Bi₂La₄Ru [No. 139] by r2SCAN+rVV10 → electrons per atom (filled shells, La 5d) 2.1, band centre from the Fermi level (filled shells, La 5d) -2.21 eV, electrons per atom (filled shells, La 4f) 0.2, band centre from the Fermi level (filled shells, La 4f) -1.89 eV, electrons per atom (filled shells, Ru 4d) 7.2, band centre from the Fermi level (filled shells, Ru 4d) -2.87 eV
Eu₃NbO₆ [No. 14] by r2SCAN meta-GGA → mean Bader charge (Eu) 1.77 e, mean Bader charge (Nb) 2.83 e, mean Bader charge (O) -1.36 e
K3AgAl4O8 [P21], (101) surface by r2SCAN+rVV10 (remark: may be polar) → surface energy 1.36 J/m²
AuCoPa [No. 63] by r2SCAN meta-GGA → states at Fermi level with spin-orbit coupling 0.76 per eV per atom
erbium antimonide (ErSb) [No. 221] by r2SCAN+rVV10 → states at the Fermi level 0.46 per eV per atom
PtSSe on HfS2 by r2SCAN+rVV10 with HSE06 band edges → electron barrier from the lower sheet into the upper 0.924 eV
AlCa₄Ge₃ [No. 25] by r2SCAN meta-GGA → permittivity at 633 nm (ε1) 7.4, permittivity at 633 nm (ε2) 12
Sc3Co2Al9 [Immm] by r2SCAN meta-GGA → density 3.62 g/cm³, energy above competing phases 101 meV/atom, cohesive energy 4.28 eV/atom, states at Fermi level 0.23 per eV per atom
monolayer WSeS stacked on monolayer GaSe by r2SCAN+rVV10 with HSE06 band edges (remark: this method failed a lab check: barrier for holes) → hole barrier from the lower sheet into the upper -0.445 eV
LuS₆Y₅ [No. 12] by r2SCAN meta-GGA → volume 20.8 Å³ per atom
Cl₃Mn₈O₁₀ [No. 1] by HSE06 hybrid DFT → sizes of the largest moments within atomic spheres (Mn) 4.53 μB, sizes of the largest moments within atomic spheres (Cl) 0.13 μB
Al₄GaSb₅ [No. 44], point defect Si_Al, Wyckoff position 4d (0, 0.4, 0.0) by HSE06 hybrid DFT (remark: further charges may be stable) → transition level above valence band (+1/-1) 1.49 eV, transition level below conduction band (+1/-1) 0.11 eV